ZrHf4S9Te (space group P3m1) / rev-vdW-DF2 / E_f -1.63 eV atom⁻¹
A15 SnV3 / HSE (remark: doubtful: it includes the strain energy of another functional's geometry) / E_f -0.15 eV atom⁻¹ [measured: formation enthalpy -66.9 kJ/mol (cubic, 298 K)]
Sn3OsFe2Nb3Li3 (space group Imm2) / MACE-MPA-0 (machine-learned potential) / E_f -0.22 eV atom⁻¹
InSb3 (space group Amm2) / r²SCAN+rVV10 / E_f -0.02 eV atom⁻¹
B2 MgLa (space group Pm-3m) / MS2 / E_f -0.13 eV atom⁻¹ [measured: formation enthalpy -4.3 kcal/mol (298 K)]
InCd2AgS4 (space group Cm) / r²SCAN+rVV10 / E_f -0.65 eV atom⁻¹
VRuCl6 (space group P31m) / r²SCAN+U+rVV10 / E_f -1.11 eV atom⁻¹
GaMn2Hf2 (space group P4/mbm) / r²SCAN / E_f -0.17 eV atom⁻¹
Cr4InAuS8 (space group F-43m) / r²SCAN / E_f -0.92 eV atom⁻¹
ordered ZrTe0.5Se0.5 (space group P2_1/c), (2,2) superlattice / AM05 (remark: doubtful: it includes the strain energy of another functional's geometry) / E_f -1.10 eV atom⁻¹
MgZrH4 (space group R3m) / r²SCAN / E_f -0.44 eV atom⁻¹
AlB2-type VB2 (space group P6/mmm) / GGA-PBE / E_f -0.74 eV atom⁻¹ [measured: formation enthalpy -203.67 kJ/mol, or -0.70363 eV/atom (298 K)]